First-principles data

Calculations on BiCuSnTe3 (space group No. 11) with DFT (PBEsol) yield a unit-cell volume (12 atoms) of 353.0 Å³. Calculations on Gd3RbS6Tl2 (space group No. 12) with hybrid DFT (HSE06) yield a unit-cell volume (Z = 2) of 656.5 Å³. With hybrid DFT (HSE06), we obtain for Co3Ge3Si (space group No. 8) a unit-cell volume of 185.2 Å³ and a number of formula units Z of 2. With DFT (PBE), we obtain for fcc antimony (space group No. 225) a unit-cell volume (4 atoms) of 114.3 Å³ and a volume per atom of 28.58 Å³.